compound, symmetry, system, theory, remark, result, expt.
AgPdF4, P21/c, -, r2SCAN meta-GGA, -, "electrons per atom (filled shells, Ag 4d) 9.8; band centre from the valence band top (filled shells, Ag 4d) -1.38 eV; electrons per atom (filled shells, Pd 4d) 8.0; band centre from the valence band top (filled shells, Pd 4d) -3.24 eV; electrons per atom (filled shells, F 2p) 5.6; band centre from the valence band top (filled shells, F 2p) -4.63 eV", -
NbIrSi, "F-43m, #216", -, DFT (PBEsol), -, electron effective mass 0.19 m_e, -
disilicon dinitride oxide, "Cmc2_1, #36", phosphorus substitutional on silicon adjacent to a phosphorus substitutional on silicon, PBE0, some electrons of P_Si–P_Si(-4) may be the host's own; P_Si–P_Si(-4) may not be converged, transition level above valence band (-2/-4) 6.69 eV, -
Ca2Ir2In3Al, "Cm, #8", -, r2SCAN meta-GGA, -, wavelength (dip in reflectance) 450 nm; reflectance (dip in reflectance) 46 %, -
CaZnOS, P63mc, -, B3LYP, -, lattice constant a 3.791 Å; lattice constant c 11.592 Å, a = 3.755 Å (hexagonal)
Mg2CdZn2S5, "I-4m2, #119", -, HSE06 hybrid DFT, -, theoretical band gap 3.2 eV, -
LuHPo, "P-6m2, #187", -, r2SCAN meta-GGA, -, "electrons per atom (filled shells, Lu 5d) 2.2; band centre from the valence band top (filled shells, Lu 5d) -3.02 eV; electrons per atom (filled shells, Lu 4f) 14; band centre from the valence band top (filled shells, Lu 4f) -5.25 eV; electrons per atom (filled shells, H 1s) 1.2; band centre from the valence band top (filled shells, H 1s) -4.06 eV", -
Ca3Al5, "Cmcm, #63", -, r2SCAN meta-GGA, -, colour CIELAB (L*) 81; colour CIELAB (a*) 0.00; colour CIELAB (b*) -1; colour CIELAB (C*) 1, -
cubic AgBr(100)/cubic InSb(100) stack, -, -, r²SCAN+rVV10 with HSE06 band edges, -, valence offset (film less substrate) -1.44 eV; conduction offset (film less substrate) 0.42 eV, -
ZnSb2Te, "R3m, #160", "iodine substitutional on tellurium, 1 in 7", MACE-MPA-0+D3(BJ) (machine-learned potential), -, substitution energy -0.6 eV, -
β-Ga2O3, C2/m, -1% uniaxial strain along [010], r2SCAN meta-GGA, -, lattice constant a 12.32 Å; lattice constant b 3.009 Å; lattice constant c 5.807 Å; density 5.953 g/cm³; mean distance to the nearest neighbour 1.861 Å; shortest distance from O to its first shell of neighbours 1.833 Å, "Ga2O3 (C2/m): a = 4.982, c = 13.433 Å (298 K, on the paper's own axes); unstrained Ga2O3 (β, C2/m): density = 5.95 g/cm³"
Mg2Pt4AlSi3, P-4m2, -, r2SCAN meta-GGA, -, resistivity times mean free path along worst axis 15.3 ×10⁻¹⁶ Ω m², -